{"formula": "orthorhombic Au1 La1 Pd4", "sg": "Cmmm", "xc": "r2SCAN", "states at the Fermi level per eV per atom of its element (La 5d)": 0.25, "states at the Fermi level per eV per atom of its element (La 4f)": 0.035, "states at the Fermi level per eV per atom of its element (Pd 4d)": 0.44, "states at the Fermi level per eV per atom of its element (Au 5d)": 0.11}
{"formula": "monoclinic Co3 La1 O6", "sg": "C2/m", "case": "T = 600 K", "xc": "r2SCAN+U", "cubic forces at classical thermal displacements percent of harmonic": 18, "four phonon percent of heat carrying phonons scattering": 6, "tunnelling percent of conductivity": 3}
{"formula": "monoclinic F1 N3 O2 S4", "sg": "P2_1/c", "xc": "r2SCAN+rVV10", "mean Bader charge (N) [e]": -1.52, "mean Bader charge (S) [e]": 2.00, "mean Bader charge (O) [e]": -1.36, "mean Bader charge (F) [e]": -0.73}
{"formula": "Fe2(SeO4)3", "sg": "P21/c", "xc": "r2SCAN+U", "elastic constant (C11) [GPa]": 94.1, "elastic constant (C12) [GPa]": 49.6, "elastic constant (C13) [GPa]": 16.2, "elastic constant (C22) [GPa]": 127, "elastic constant (C23) [GPa]": 31.1, "elastic constant (C33) [GPa]": 82.0}
{"formula": "orthorhombic Ca1 In4 Ir1", "sg": "Pmma", "case": "electron transport", "xc": "HSE06 + spin-orbit coupling", "Seebeck coefficient at 900 K (doping 1e+18 per cm³) [μV/K]": 3, "Seebeck coefficient at 900 K (doping 1e+19 per cm³) [μV/K]": 3, "Seebeck coefficient at 900 K (doping 1e+20 per cm³) [μV/K]": 3, "Seebeck coefficient at 900 K (doping 1e+21 per cm³) [μV/K]": 7}
{"formula": "Li2MnCr2Ti2(PO4)6", "sg": "P-1", "xc": "r2SCAN+U", "nearest neighbours (P–O) [Å]": 1.50, "nearest neighbours (Ti–O) [Å]": 1.89, "nearest neighbours (Cr–O) [Å]": 1.92, "nearest neighbours (Li–O) [Å]": 2.00, "nearest neighbours (Mn–O) [Å]": 2.20}
{"formula": "tetragonal Al3 Au4 Sn1 Sr2", "sg": "P-4m2", "xc": "r2SCAN", "mean Bader basin volume (Sr) [Å³]": 18.9, "mean Bader basin volume (Au) [Å³]": 31.9, "mean Bader basin volume (Al) [Å³]": 10.7, "mean Bader basin volume (Sn) [Å³]": 23.5}
{"formula": "tetragonal Au1 Ba1 Ga1 In2", "sg": "I4mm", "xc": "r2SCAN", "interband ε2 (3 eV)": 12, "interband ε2 (5 eV)": 5.2}